DFT (r2SCAN) gives the Mg-Zr-Ir compound MgZrIr (Pnma) a cell volume per atom of 18.1 Å3/atom. DFT (r2SCAN) predicts that ordered Zr$_{2.5}$Ti$_{2.5}$Sn$_3$ (Amm2) has a N(E$_F$) of 0.60 per eV per atom. r2SCAN with HSE06 band edges predicts that N on S's site in Sc2S3 (P-1) (site 2i at 0.34 0.62 0.12, in the growth that favours it most) has an E$_{form}$ at the VBM (q = +1) of 2.01 eV and an E$_{form}$ at the VBM (q = -1) of 2.44 eV. DFT (r2SCAN) gives the La-Sc-Ir compound LaSc$_5$Ir$_4$ (P4/mmm) a La 5d orbital occupancy per atom of 2.7, a DOS-weighted average of E − E$_F$ over occupied La 5d states of -1.08 eV, a La 4f orbital occupancy per atom of 0.1, a DOS-weighted average of E − E$_F$ over occupied La 4f states of -0.65 eV, a Sc 3d orbital occupancy per atom of 1.8 and a DOS-weighted average of E − E$_F$ over occupied Sc 3d states of -2.77 eV. hybrid DFT (HSE06) predicts that Cl on O's site in SrZr4(PO4)6 (R-3) (site 18f at 0.06 0.22 0.4) has a (-/+) thermodynamic transition level above the valence band edge of 4.36 eV and a (-/+) thermodynamic transition level below the conduction band edge of 2.06 eV. DFT (r2SCAN) predicts that TlBa$_2$SbO$_6$ (Fm$\bar{3}$m) has a principal component of the electric field gradient at the thallium site of 0.00 ×10²¹ V/m², a principal component of the electric field gradient at the barium site of 0.00 ×10²¹ V/m², a principal component of the electric field gradient at the antimony site of 0.00 ×10²¹ V/m², a principal component of the electric field gradient at the oxygen site of 12.0 ×10²¹ V/m², an oxygen electric field gradient (EFG) asymmetry parameter of 0.00 and an unsigned quadrupole coupling constant (QCC) of O of 7.42 MHz. DFT (r2SCAN) predicts that yttrium zirconium nitride (YZr$_2$N$_3$) (Immm) has an E$_f$ of -1.94 eV/atom. DFT (r2SCAN) gives BiGaSeO6 (P-31c) a cell volume per atom of 12.0 Å3/atom. DFT-PBEsol predicts that CaNiPdGeSi (Pma2) (periodic 2/2 multilayer) has an E$_f$ of -0.70 eV/atom. B3PW91 predicts that Mg$_3$Zn$_3$S$_5$Se (P1) (+2.4% uniaxial strain parallel to [100]) has a calculated lowest direct band-gap energy E$_{dir}$ of 3.925 eV. HSE06+D3 gives columbite-type CaNb$_2$O$_6$ a calculated E$_g$^dir of 5.49 eV. r2SCAN+rVV10 gives Cs2U2TiS6 (C2/m) a cell volume per atom of 29.4 Å3/atom. DFT (r2SCAN) predicts that MgCdZn2O4 (I-42m) (remark: signs depend on the cell's orientation) has a SHG coefficient d$_{14}$ of -13.2 pm/V. hybrid DFT (HSE06) predicts that Ge$_\text{Zr}$–Y$_\text{Zr}$ in monoclinic ZrO$_2$ (remark: the host may rearrange around Ge_Zr–Y_Zr(+1)) has a pairing energy ((Ge$_\text{Zr}$–Y$_\text{Zr}$)$^{+}$ formed from Ge$_\text{Zr}^{+}$ + Y$_\text{Zr}^{0}$, positive = bound) of 0.46 eV. r2SCAN+U predicts that Mn2Rh2O7 (Fd-3m) has a stiffness matrix element C$_{11}$ of 307 GPa, a stiffness matrix element C$_{12}$ of 96.6 GPa and a stiffness matrix element C$_{44}$ of 61.0 GPa. DFT (r2SCAN) gives the La-Ni-Ga compound La$_2$Ni$_2$Ga (Immm) a La 5d orbital occupancy per atom of 2.3, a DOS-weighted average of E − E$_F$ over occupied La 5d states of -2.10 eV, a La 4f orbital occupancy per atom of 0.2, a DOS-weighted average of E − E$_F$ over occupied La 4f states of -1.46 eV, a Ni 3d orbital occupancy per atom of 8.9 and a DOS-weighted average of E − E$_F$ over occupied Ni 3d states of -1.80 eV. DFT (r2SCAN) gives NaCl-type YAs a stiffness matrix element C$_{11}$ of 190 GPa, a stiffness matrix element C$_{12}$ of 27.5 GPa and a stiffness matrix element C$_{44}$ of 45.6 GPa. DFT-PBEsol predicts that tantalum oxide (Ta$_2$O$_5$) (Pbam) (+1% uniaxial strain parallel to [100]) (remark: doubtful) has a directionally averaged hole effective mass (harmonic mean) of 5.037 m_e. r2SCAN+rVV10 gives Tl4Nd3BiS8 (R-3m) a hole eff. mass (ab plane) of 0.51 m_e and an effective mass of holes in the c direction of 0.26 m_e. DFT (r2SCAN) gives the Th-Cd-Pb compound Th$_2$Cd$_3$Pb$_3$ (Pmmm) a hyperbolic bandwidth of 0.00 eV and an average interband dielectric loss factor ε″ over the 800–2500 nm band of 43. DFT (r2SCAN) gives lead tin sulfide (PbSnS$_2$) (R$\bar{3}$m) a lowest zone-center optical phonon frequency (negative if imaginary) of -59.56 cm⁻¹. DFT (r2SCAN) predicts that ordered Hf$_{0.5}$Ti$_{0.5}$Si$_2$ (F222) (biaxially strained by -2.4% in the (001) plane) has a cell volume per atom of 14.4 Å3/atom. r2SCAN+rVV10 gives Bi3Se2 (R-3m) an E$_f$ of -0.22 eV/atom. DFT (r2SCAN) predicts that V3W5 (Im-3m) (+1.5% biaxial strain in the (110) plane) has a lowest zone-center optical phonon frequency (negative if imaginary) of 146.2 cm⁻¹.